First-principles data

ZnSn3O4 [I4mm] was studied in SevenNet-0 (machine-learned potential) (remark: doubtful: it includes the strain energy of another functional's geometry), where its E_f equals -1.24 eV atom⁻¹.
Within r²SCAN+rVV10, SnHg₂S₂Br₂ [P2₁/c, #14] is found to have an E_f of -0.50 eV atom⁻¹.
Within rMS-RPBEl, Rh₂FeTi₃ [P4/mmm, #123] (remark: doubtful: it includes the strain energy of another functional's geometry) is found to have an E_f of -0.67 eV atom⁻¹.
Within r²SCAN+rVV10, CaYAgTeSe2 [Cmcm] is found to have an E_f of -1.55 eV atom⁻¹.
Within optB86b-vdW, AgSb₁₆F₄₇ [P1, #1] (spin-restricted) is found to have an E_f of -2.31 eV atom⁻¹.
FeV(BO3)2 [P21/c] was studied in r²SCAN+U, where its E_f equals -2.42 eV atom⁻¹.
InCoHf₂ [Fm3̄m, #225] was studied in r2SCAN, where its E_f equals -0.18 eV atom⁻¹.
Within LDA, TiSnTaS6 [P3m1] is found to have an E_f of -1.02 eV atom⁻¹.
BaCaPCl [R3m] was studied in r²SCAN+rVV10, where its E_f equals -1.94 eV atom⁻¹.
CaAg2In [Fm-3m] was studied in r²SCAN-L, where its E_f equals -0.28 eV atom⁻¹.
Within r2SCAN, AlCu₂Ba [P6₃/mmc, #194] is found to have an E_f of -0.22 eV atom⁻¹.
Rb7NaSi8 [Pa-3] was studied in r2SCAN, where its E_f equals -0.13 eV atom⁻¹.